Computed values

* Sr$_5$Ge$_2$N$_6$ [C2/c, monoclinic], T = 300 K: DFT (r2SCAN) intragranular κ$_{lat}$ along the a axis (grain size 100 nm) 1.2 W/m-K, intragrain lattice thermal conductivity along b for a grain size of 100 nm 0.99 W/m-K, κ$_L$ along c in a single 100 nm grain 1.0 W/m-K
* InAlS$_3$ [Cmc2$_1$, orthorhombic], T = 300 K: r2SCAN+rVV10 intragranular κ$_{lat}$ along the a axis (grain size 100 nm) 3.5 W/m-K, intragrain lattice thermal conductivity along b for a grain size of 100 nm 0.54 W/m-K, κ$_L$ along c in a single 100 nm grain 3.3 W/m-K
* RhSnS [P2$_1$/c, monoclinic], T = 600 K: DFT (r2SCAN) intragranular κ$_{lat}$ along the a axis (grain size 100 nm) 3.9 W/m-K, intragrain lattice thermal conductivity along b for a grain size of 100 nm 4.0 W/m-K, κ$_L$ along c in a single 100 nm grain 3.9 W/m-K
* Hf$_2$ZrNi$_4$As$_4$ [Pm, monoclinic], T = 300 K: DFT (r2SCAN) (remark: metallic, and in good metals electrons carry most of the heat; the lattice part leaves out scattering by electrons, so may be too high) intragranular κ$_{lat}$ along the a axis (grain size 100 nm) 2.0 W/m-K, intragrain lattice thermal conductivity along b for a grain size of 100 nm 3.5 W/m-K, κ$_L$ along c in a single 100 nm grain 2.8 W/m-K
* SrHfTe$_3$ [C2/m, monoclinic], T = 300 K: r2SCAN+rVV10 intragranular κ$_{lat}$ along the a axis (grain size 100 nm) 1.6 W/m-K, intragrain lattice thermal conductivity along b for a grain size of 100 nm 1.3 W/m-K, κ$_L$ along c in a single 100 nm grain 0.99 W/m-K
* BaCaSn [P4/nmm, tetragonal], T = 300 K: DFT (r2SCAN) intragranular κ$_{lat}$ along the a axis (grain size 100 nm) 1.7 W/m-K, intragrain lattice thermal conductivity along b for a grain size of 100 nm 1.7 W/m-K, κ$_L$ along c in a single 100 nm grain 1.3 W/m-K
* YGeF$_7$ [P2$_1$, monoclinic], T = 300 K: DFT (r2SCAN) intragranular κ$_{lat}$ along the a axis (grain size 100 nm) 1.4 W/m-K, intragrain lattice thermal conductivity along b for a grain size of 100 nm 2.0 W/m-K, κ$_L$ along c in a single 100 nm grain 1.2 W/m-K
* FeSn(PO$_4$)$_2$ [P2$_1$/m, monoclinic], T = 600 K: r2SCAN+U intragranular κ$_{lat}$ along the a axis (grain size 100 nm) 2.3 W/m-K, intragrain lattice thermal conductivity along b for a grain size of 100 nm 2.5 W/m-K, κ$_L$ along c in a single 100 nm grain 2.0 W/m-K
* SrMgCr(PO4)2 [P-1], at 300 K: r2SCAN+U intragrain lattice thermal conductivity along b for a grain size of 100 nm 1.8 W/m-K
* V$_4$Co$_5$Sb$_5$ [I-4, tetragonal], T = 600 K: DFT (r2SCAN) intragranular κ$_{lat}$ along the a axis (grain size 100 nm) 3.5 W/m-K, intragrain lattice thermal conductivity along b for a grain size of 100 nm 3.5 W/m-K, κ$_L$ along c in a single 100 nm grain 4.1 W/m-K
* Ni$_{19}$Ge$_{12}$ [C2, monoclinic], T = 300 K: DFT (r2SCAN) (remark: metallic, and in good metals electrons carry most of the heat; the lattice part leaves out scattering by electrons, so may be too high) intragranular κ$_{lat}$ along the a axis (grain size 100 nm) 1.4 W/m-K, intragrain lattice thermal conductivity along b for a grain size of 100 nm 1.3 W/m-K, κ$_L$ along c in a single 100 nm grain 1.1 W/m-K
* Mg2MnN2 [C2/m], at 600 K: DFT (r2SCAN) intragranular κ$_{lat}$ along the a axis (grain size 100 nm) 4.3 W/m-K, intragrain lattice thermal conductivity along b for a grain size of 100 nm 4.9 W/m-K, κ$_L$ along c in a single 100 nm grain 3.3 W/m-K
* InMoO4 [Cmmm], at 600 K: r2SCAN+U intragranular κ$_{lat}$ along the a axis (grain size 100 nm) 5.9 W/m-K, intragrain lattice thermal conductivity along b for a grain size of 100 nm 3.8 W/m-K, κ$_L$ along c in a single 100 nm grain 9.9 W/m-K
* LiPN2 [I-42d], at 600 K: DFT (r2SCAN) intragranular κ$_{lat}$ along the a axis (grain size 100 nm) 13 W/m-K, intragrain lattice thermal conductivity along b for a grain size of 100 nm 13 W/m-K, κ$_L$ along c in a single 100 nm grain 14 W/m-K
* MgV$_2$O$_2$F$_6$ [P1, triclinic], T = 300 K: r2SCAN+U intragranular κ$_{lat}$ along the a axis (grain size 100 nm) 3.1 W/m-K, intragrain lattice thermal conductivity along b for a grain size of 100 nm 3.2 W/m-K, κ$_L$ along c in a single 100 nm grain 1.9 W/m-K
* Ga$_2$SiTe [I-42d, tetragonal], T = 300 K: r2SCAN+rVV10 intragranular κ$_{lat}$ along the a axis (grain size 100 nm) 5.8 W/m-K, intragrain lattice thermal conductivity along b for a grain size of 100 nm 5.8 W/m-K, κ$_L$ along c in a single 100 nm grain 4.5 W/m-K